Calculated properties

Compound  Symmetry  System  Theory  Remark  Result  experimental value
AgMg2PuO6  R3  -  r²SCAN  -  Pu–O nearest-neighbor distance 2.00 Å; Mg–O nearest-neighbor distance 2.04 Å; Ag–O nearest-neighbor distance 2.27 Å  -
Sr2SnAs2  P4/mbm  -  HSE06  -  theoretical energy gap including spin-orbit interaction 0.00 eV  -
CsRbCaH4  I4mm  +1.5% shear strain between [100] and [001]  HSE06  -  theoretical band gap 4.17 eV  -
trigonal Ta2C(10-10) on orthorhombic SrSn(001), lattice match 3  -  -  r2SCAN+rVV10  -  work of interfacial separation 2.28 J/m2; smallest cross-interface atomic separation 2.45 Å; contact potential difference 0.440 eV  -
C18H12AuS12  P-1  -  r2SCAN+rVV10  -  elastic stiffness constant C44 9.5 GPa; elastic stiffness constant C55 18.7 GPa; elastic stiffness constant C66 5.3 GPa; elastic stiffness constant C14 2.9 GPa; elastic stiffness constant C15 -6.9 GPa; elastic stiffness constant C16 -2.4 GPa  -
Cr2Mo3O12  R-3  -  r2SCAN+U  -  net magnetic moment μ 0.00 μ_B/atom  -
elpasolite Cs2AgSbCl6  -  on the r2SCAN+rVV10 structure  PBE0  -  theoretical band gap 2.78 eV  -
CuCrTaS4  Imma  -  r²SCAN  -  plasma frequency ωp 2.25 eV; Fermi-surface rms average of vF 3.31 ×10⁵ m/s; product of resistivity and mean free path 34.6 ×10⁻¹⁶ Ω m²; minimum unscreened plasma frequency 1.78 eV; ħω_p (max) 2.91 eV; ρλ product along the best axis 23.2 ×10⁻¹⁶ Ω m²  -
BaDyFe4O7  P1  -  r2SCAN+U shifted to the HSE06 gap  4f levels left out  theoretical blueshift of the absorption onset from the bandgap 0.28 eV; direct-transition absorption onset at α = 10 × 10⁴ cm⁻¹ 2.31 eV; α at 589 nm (direct transitions only) 0.00 per μm; limiting efficiency of a 0.5-micrometre-thick solar cell based on the direct absorption spectrum 13.8 %  -
MgCdSnO4  Imma  -  r²SCAN  -  band gap pressure coefficient 32.1 meV/GPa; theoretical volume deformation potential of the band gap aV -4.53 eV; theoretical volume deformation potential of the minimum direct band gap -4.69 eV; bulk modulus under hydrostatic loading 141 GPa  -
Rh6Ir2Pt  C2/m  -  r²SCAN  -  4d-projected local density of states at the Fermi level per eV per rhodium atom 1.25; 5d-projected local density of states at the Fermi level per eV per iridium atom 0.96; 5d-projected local density of states at the Fermi level per eV per platinum atom 0.81  -
Ba2AlVO6  Fm-3m  -  GGA-PBEsol  -  static dielectric constant ε0 52.6  -
C8H14N4OS  P-1  -  r2SCAN with spin–orbit coupling  -  valence-band spin-splitting energy 0.00 meV; spin-splitting parameter α of the valence band 0.00 eV Å; conduction-band spin splitting 0.00 meV; CB spin-splitting coefficient α 0.00 eV Å  -
YCrB4  Cmmm  -  OFR2  -  theoretical band gap 0.00 eV  YCrB4 (phase not stated): band gap 0.17 eV (300 to 1100 K, from exp(Eg/2kT) fit, resistivity vs temperature)
anti-ThCr2Si2-type La2BiO2(101) on tetragonal SnO2(100)  -  -  r2SCAN+rVV10  this method failed a lab check: work of separation  work of interfacial separation 1.74 J/m2  -
FrGdCdSe3  Cmcm  -  r2SCAN+rVV10  -  electron density-of-states effective mass 13 m0; conduction-band effective DOS at 300 K 1.2e+21 cm^-3; energy separation to the next conduction band of the same spin 0.00 eV; effective hole mass 0.98 m0; mh* (DOS) 1.4 m0; effective valence band density of states (300 K) 4.4e+19 cm^-3  -
Sr3Cr2HfO9  C2  -  r2SCAN+U  -  occupation n_3d per Cr atom 3.9; band center ε_3d − E_VBM of occupied Cr states -3.28 eV; occupation n_5d per Hf atom 1.9; band center ε_5d − E_VBM of occupied Hf states -3.72 eV; occupation n_2p per O atom 5.1; band center ε_2p − E_VBM of occupied O states -2.76 eV  -
Cd4Hg2STe5  P3m1  -1% biaxial strain in the (0001) plane  TM  -  strain energy per atom 1.548 meV atom⁻¹; mean in-plane stress (negative in compression) -0.672 GPa  -
Th2Mn2Co15 (10-11) surface  R-3m  -  r²SCAN  -  E_surf 2.03 J/m2  -
CsLi2(NH2)3  Cmcm  -  r2SCAN+rVV10  -  hole effective mass along c 0.66 m0; b-axis hole effective mass 4.9 m0; a-axis hole effective mass 5.6 m0  -
Ti4CSe5  C2/m  -  r²SCAN  -  volume-normalized absorption cross section of a small nanosphere in water (400–700 nm) 15 μm²/μm³; volume-normalized absorption cross section of a small nanosphere in water (700–1350 nm) 5.2 μm²/μm³  -
Co3ZnN  Pm-3m  -  r²SCAN  -  atomic volume 10.3 Å³/atom  -
Ru2Ir  Cm  -  r²SCAN  -  density of states at the Fermi level 0.79 per eV per atom  -
La3Pd4Ga7  C2/m  -  r²SCAN  -  net magnetic moment μ 0.00 μ_B/atom  -